When alpha′-FeCo is calculated with SCAN+rVV10, the volume of the unit cell (Z = 1) is 22.33 Å³. We ran PET-MAD-S 1.6 (machine-learned potential) on YIn2AlAs4 (I4/mmm) and found that its unit cell volume is 362.1 Å³ and its number of atoms in the cell is 16. When orthorhombic CaSc2O4 (calcium scandate) (#62) is calculated with r2SCAN meta-GGA, the volume of the unit cell (Z = 4) is 328.7 Å³ and the volume per atom is 11.74 Å³. When rhombohedral TaCo3 (#166) is calculated with EAM (force field), the unit cell volume (hexagonal axes, Z = 9) is 441.3 Å³ and the volume per atom is 12.26 Å³. We ran AM05 on ZrNH (F-43m) and found that its unit cell volume is 123.0 Å³, its number of formula units Z is 4 and its volume per atom is 10.25 Å³. We ran r2SCAN meta-GGA on hexagonal ordered CaMg0.5Cd1.5 (#194) and found that its volume of the conventional unit cell is 304.8 Å³, its number of atoms in the cell is 12 and its volume per atom is 25.40 Å³. We ran r2SCAN meta-GGA on monoclinic Fr2Tl2I3Br (#6) and found that its volume of the conventional unit cell is 402.2 Å³ and its number of formula units Z is 1. When trigonal ordered In0.25Ga0.75P (#156) is calculated with PET-OMat-S (machine-learned potential), the conventional cell volume is 177.9 Å³, the number of atoms in the cell is 8 and the volume per atom is 22.24 Å³.